Computed values

Ta2CoZn2O8 in C2/c
functional: r2SCAN+U shifted to the HSE06 gap
refractive index at long wavelengths: 2.09
electronic permittivity: 4.36
refractive index at 589 nm: 2.14
birefringence at long wavelengths: 0.034
birefringence at 589 nm: 0.035
Abbe number: 32

SnC2O6 in R-3, (0001) surface plane
functional: r2SCAN+rVV10
surface ionization energy: 8.09 eV